Simulation summary

Formula, Symmetry, Case, Theory, Remark, Result
Sr2TeF2, "I4/mmm, tetragonal", F-on-Te antisite defect (F(Te)), r2SCAN with HSE06 band edges, -, zero phonon line (hole capture at charge 0) 2.22 eV; relaxation energy (hole capture at charge 0) 0.73 eV; mean phonon energy (hole capture at charge 0) 25 meV; lower bound on the Huang Rhys factor (hole capture at charge 0) 28.6; classical barrier to nonradiative capture (hole capture at charge 0) 0.76 eV; emission peak if radiative (hole capture at charge 0) 1.49 eV
walstromite (BaCa2Si3O9), -, "O monovacancy (V(O)), 2i site at (0.23, 0.6, 0.88)", r2SCAN with HSE06 band edges, further charges may be stable, zero phonon line (electron capture at charge +2) 3.92 eV; relaxation energy (electron capture at charge +2) 3.12 eV; mean phonon energy (electron capture at charge +2) 22 meV; lower bound on the Huang Rhys factor (electron capture at charge +2) 144.4; classical barrier to nonradiative capture (electron capture at charge +2) 0.05 eV
SiSe2, I4/mcm, F on Se's site, r2SCAN+rVV10 with HSE06 band edges, -, zero phonon line (hole capture at charge -1) 1.75 eV; relaxation energy (hole capture at charge -1) 0.78 eV; mean phonon energy (hole capture at charge -1) 29 meV; classical barrier to nonradiative capture (hole capture at charge -1) 0.31 eV; emission peak if radiative (hole capture at charge -1) 0.98 eV; emission width at 300 K (hole capture at charge -1) 0.50 eV
Sr2ZnTiS5, "Cmc2_1, orthorhombic", Ti monovacancy (V(Ti)), r2SCAN with HSE06 band edges, "further charges may be stable; By its imaginary polar vibration the perfect crystal would distort at 0 K, and these numbers are for the undistorted form", zero phonon line (hole capture at charge +1) 0.73 eV; relaxation energy (hole capture at charge +1) 0.75 eV
inverse spinel Zn2SnO4, "Imma, orthorhombic", "Zn monovacancy (V(Zn)), Wyckoff 4c, x = 0.25, y = 0.25, z = 0.25", r2SCAN with HSE06 band edges, further charges may be stable, zero phonon line (electron capture at charge -1) 1.61 eV; relaxation energy (electron capture at charge -1) 0.86 eV; mean phonon energy (electron capture at charge -1) 50 meV; lower bound on the Huang Rhys factor (electron capture at charge -1) 17.2; classical barrier to nonradiative capture (electron capture at charge -1) 0.16 eV; emission peak if radiative (electron capture at charge -1) 0.75 eV
Sc2TeO6, P42/mnm, interstitial Sc, r2SCAN with HSE06 band edges, -, zero phonon line (electron capture at charge +2) 2.26 eV; relaxation energy (electron capture at charge +2) 1.17 eV; emission peak if radiative (electron capture at charge +2) 1.09 eV; emission width at 300 K (electron capture at charge +2) 0.70 eV
Sr4Ta2O9, "P6_3/m, hexagonal", "Eu replacing Sr (Eu(Sr)), on the 2b lattice site at 0, 0, 0", r2SCAN with HSE06 band edges, -, zero phonon line (hole capture at charge 0) 3.42 eV; relaxation energy (hole capture at charge 0) 0.66 eV; mean phonon energy (hole capture at charge 0) 74 meV; classical barrier to nonradiative capture (hole capture at charge 0) 2.89 eV; emission peak if radiative (hole capture at charge 0) 2.76 eV; emission width at 300 K (hole capture at charge 0) 0.55 eV
orthorhombic Zr2WO4(PO4)2, -, O interstitial (O(i)), r2SCAN with HSE06 band edges, -, zero phonon line (hole capture at charge -1) 2.66 eV; classical barrier to nonradiative capture (hole capture at charge -1) 0.04 eV